DFT results

* cubic Y4P3N [No. 221]: PBE unit-cell volume (8 atoms) 167.5 Å³, volume per atom 20.94 Å³
* trigonal ScAl4B3N8 [No. 156]: r2SCAN+D3(BJ) unit-cell volume 128.1 Å³, number of formula units Z 1
* rhombohedral BaAl2O(BO3)2 [No. 155]: r2SCAN+rVV10 unit-cell volume (hexagonal axes, 36 atoms) 531.4 Å³, volume per atom 14.76 Å³
* trigonal ZrTaAlC [No. 164]: WC unit-cell volume 124.2 Å³, number of formula units Z 2
* tetragonal Sr2RuS4 [No. 139]: WC unit-cell volume (14 atoms) 314.3 Å³
* HfO2 [P-3m1]: rVV10 unit-cell volume (Z = 1) 42.36 Å³
* monoclinic Cr2Si2O7 [No. 12]: r2SCAN+U+rVV10 unit-cell volume (Z = 2) 229.0 Å³
* hexagonal Hf6CoGa2 [No. 189]: PBEsol unit-cell volume 167.3 Å³, number of formula units Z 1, volume per atom 18.59 Å³
* Ti5NbRh2 [P-4m2]: r²SCAN unit-cell volume (8 atoms) 127.0 Å³
* InGa3PSb3 [Cm]: HSE06 unit-cell volume 365.2 Å³, number of formula units Z 2
* hexagonal plumbous bromide [No. 186]: rev-vdW-DF2 unit-cell volume (Z = 2) 212.4 Å³
* NiAg2In6 [P-3m1]: r²SCAN unit-cell volume (9 atoms) 201.5 Å³